Computed values

When MgIrSn [No. 216] is calculated with r²SCAN, the plasma frequency is 6.70 eV, the rms Fermi velocity is 8.39 ×10⁵ m/s and the resistivity times mean free path is 9.84 ×10⁻¹⁶ Ω m².

We ran r2SCAN+rVV10 on the Si$_3$Ge (112) [diamond structure (110)]/zinc silicon arsenide (110) heterojunction (remark: not checked against measurements) and found that its valence offset (film less substrate) is 0.30 eV and its conduction offset (film less substrate) is -0.57 eV.

We ran r²SCAN on calcium stannate [No. 161] and found that its energy of formation is -2.47 eV per atom.

When LiZn$_2$InTe$_4$ [No. 121] is calculated with r2SCAN+rVV10, the energy above hull is 8 meV/atom, the cohesive energy is 2.84 eV/atom, the density is 5.26 g/cm³ and the formation energy with spin-orbit coupling is -0.625 eV/atom.

When Pt$_4$Cu$_4$Au$_5$ [No. 87] is calculated with r²SCAN, the resistivity times mean free path along worst axis is 15.0 ×10⁻¹⁶ Ω m².

We ran r²SCAN on Sc$_4$As$_2$TeSe [No. 10] (remark: metallic, and in good metals electrons carry most of the heat) and found that its bulk over shear modulus is 1.52, its longitudinal sound speed is 5.50 km/s, its transverse sound speed is 3.26 km/s, its mean sound speed is 3.61 km/s, its Debye temperature is 385 K and its minimum lattice thermal conductivity is 0.86 W/(m K).

When the 2D heterostructure tin diselenide/antimonene is calculated with HSE06 with r2SCAN's spin-orbit shift (remark: unreliable, as it has next to no gap), the calculated lower sheet's gap is 1.466 eV and the calculated upper sheet's gap is 1.452 eV.

We ran HSE on LiCmTi$_2$O$_6$ [No. 26] and found that its calculated band gap is 4.18 eV.

We ran HSE on zinc on the copper site (Zn$_\text{Cu}$) in KCuS [No. 62] and found that its transition level above valence band (+1/0) is 2.09 eV, its transition level below conduction band (+1/0) is 0.85 eV, its transition level above valence band (0/-1) is 2.58 eV and its transition level below conduction band (0/-1) is 0.36 eV.

We ran r2SCAN+rVV10 on Sc$_{15}$Os$_5$C$_{19}$ [No. 2] and found that its volume is 11.8 Å³ per atom.

We ran r²SCAN on NH4LaCl4 [I41/a] and found that its energy above hull is 20 meV/atom, its cohesive energy is 3.82 eV/atom and its density is 2.78 g/cm³.

When Sc$_5$Nb [No. 65] is calculated with r²SCAN, the electrons per atom (filled shells, Sc 3d) is 1.8, the band centre from the Fermi level (filled shells, Sc 3d) is -1.05 eV, the electrons per atom (filled shells, Nb 4d) is 4.6 and the band centre from the Fermi level (filled shells, Nb 4d) is -1.15 eV.

When Ga$_2$NP [No. 8] is calculated with r²SCAN (remark: doubtful: the result may have an error that comes from the set-up or the analysis), the mean distance from the Ga site to its first shell of neighbours is 2.066 Å.

When MgIr$_2$O$_6$ [No. 150] is calculated with r²SCAN, the nearest neighbours (Ir–O) is 1.95 Å and the nearest neighbours (Mg–O) is 1.98 Å.

When SrCa$_7$Mn$_6$Al$_2$O$_{20}$ [No. 1] is calculated with HSE, the sizes of the largest moments within atomic spheres (Mn) is 3.28 μB.

We ran PET-OMAD-S (machine-learned potential) on Mg$_3$Y$_4$Sn [No. 166] (-2.4% uniaxial strain along [11-20], other dimensions held) and found that its energy relative to the unstrained cell is 4.489 meV/atom and its uniaxial stress, positive in tension is -2.366 GPa.

We ran r²SCAN on Zn$_2$SnGeN$_4$ [No. 82] and found that its electrons per atom (filled shells, Zn 3d) is 10, its band centre from the valence band top (filled shells, Zn 3d) is -5.29 eV, its electrons per atom (filled shells, Sn 5s) is 1.0, its band centre from the valence band top (filled shells, Sn 5s) is -8.58 eV, its electrons per atom (filled shells, Sn 5p) is 1.2 and its band centre from the valence band top (filled shells, Sn 5p) is -3.89 eV.

When Pnnm PtGe2(101) on F-43m InAs(110) is calculated with r2SCAN+rVV10, the shortest distance across is 2.47 Å.

When Y2GaAl [P4/mmm] is calculated with HSE12, the calculated band gap is 0.00 eV.

We ran optB88-vdW on Pd3Te8 [R-3] (+2.4% uniaxial strain along [0001], other dimensions held) and found that its density of states within about 0.4 eV of the Fermi level is 0.551 states/eV per atom.

When C$_{10}$H$_6$F$_4$O$_4$ [No. 14] is calculated with r2SCAN+rVV10, the distance to the next valence band is 0.00 eV.

We ran r²SCAN on Mg$_4$In$_3$Bi [No. 51] and found that its reflectance (450 nm) is 81 %, its reflectance (550 nm) is 77 %, its reflectance (633 nm) is 78 % and its reflectance (650 nm) is 79 %.

When Sr2MgIn [Fm-3m] is calculated with r²SCAN, the calculated band gap is 0.00 eV.

We ran r2SCAN+rVV10 shifted to the HSE06 gap on LiTlI$_4$ [No. 82] and found that its calculated onset above band gap is 0.10 eV, its onset of direct absorption at 10 per μm is 2.42 eV, its direct absorption at 589 nm is 0.00 per μm and its efficiency of an ideal solar cell 0.5 μm thick by direct absorption is 18.3 %.

When MoGaOCl$_4$ [No. 5] is calculated with r2SCAN+rVV10, the hole mass (harmonic mean over directions) is 1.090 m_e and the largest spin moment on one atom is 0.456 μB.

We ran optB86b-vdW on Ti$_4$AuAsN$_2$ [No. 187] and found that its density of states within about 0.4 eV of the Fermi level is 0.540 states/eV per atom.

When holes in the valence band of thallium metaphosphate [No. 14] is calculated with r2SCAN with spin–orbit coupling, the Seebeck coefficient at 600 K (doping 1e+18 per cm³) is 804 μV/K, the Seebeck coefficient at 600 K (doping 1e+19 per cm³) is 605 μV/K, the Seebeck coefficient at 600 K (doping 1e+20 per cm³) is 407 μV/K and the Seebeck coefficient at 600 K (doping 1e+21 per cm³) is 214 μV/K.

We ran r²SCAN on indium(III) oxide [No. 62] and found that its energy of formation is -1.63 eV per atom. As measured, In2O3 (C-M2O3 type, Ia-3) has a formation enthalpy of -926 kJ/mol (298 K).

We ran r²SCAN on Zn$_3$GaRhO$_6$ [No. 160] and found that its bulk over shear modulus is 3.29, its longitudinal sound speed is 6.42 km/s, its transverse sound speed is 2.99 km/s, its mean sound speed is 3.36 km/s, its Debye temperature is 448 K and its minimum lattice thermal conductivity is 1.4 W/(m K).

We ran r²SCAN on Hf$_2$CoPd [No. 12] and found that its states at Fermi level with spin-orbit coupling is 0.43 per eV per atom.

When C$_6$H$_6$O$_6$U [No. 58] is calculated with r2SCAN+rVV10, the energy above hull is 230 meV/atom, the cohesive energy is 5.37 eV/atom, the density is 3.23 g/cm³ and the formation energy with spin-orbit coupling is -0.982 eV/atom.

We ran r2SCAN+rVV10 on the (100) surface of rock-salt SrSe [Fm-3m] (ending in SrSe over SrSe) and found that its tensile surface stress averaged over directions is 0.8 N/m.